Calculated properties

At the r²SCAN+rVV10 shifted to the HSE06 gap level, Cs2CeAg2Te4 in C2/m shows a refractive index at long wavelengths of 2.75, an electronic permittivity of 7.59, a refractive index at 589 nm of 2.81, a birefringence at long wavelengths of 0.438, a birefringence at 589 nm of 0.181 and an onset of direct absorption at 1 per μm of 1.11 eV.
At the PET-OMAD-S (machine-learned potential) level, ScPt2Zn in P4/mmm shows a lowest optical phonon at the zone centre (negative if imaginary) of 95.58 cm⁻¹.
At the r²SCAN+U+rVV10 level, FeSeBr7 in Pc shows an electron density of states mass of 3.8 m_e, an effective density of conduction states at 300 K of 1.8e+20 per cm³, a distance to the next conduction band of its spin of 0.00 eV, a hole mass of 9.5 m_e, a hole density of states mass of 9.6 m_e and an effective density of valence states at 300 K of 7.4e+20 per cm³.
According to r²SCAN, ScPt2Cu in I4/mmm has a colour CIELAB (L*) of 80, a colour CIELAB (a*) of 2, a colour CIELAB (b*) of 2 and a colour CIELAB (C*) of 3.
According to HSE, Rb2Ga2SiGe in P-6m2 (+1% biaxial strain in the (0001) plane) has a lattice constant a of 4.264 Å, a lattice constant c of 11.61 Å, a density of 3.733 g/cm³, a mean distance to the nearest neighbour of 2.908 Å, a shortest distance from Ge to its first shell of neighbours of 2.462 Å and a longest distance from Ge to its first shell of neighbours of 2.462 Å.
According to r²SCAN, from the optical spectrum, Ba7In3O2 in Cmmm has a plasma energy of the free electrons of 1.84 eV.
According to r²SCAN, La2Zn3 in Cmcm has an energy of formation of -0.34 eV per atom.
At the r²SCAN level, a (101)-oriented Zr2Co2Sn surface in P4/mbm (11.9-Å-thick slab) shows a density of states within about 0.2 eV of the Fermi level of 0.799 states/eV per atom.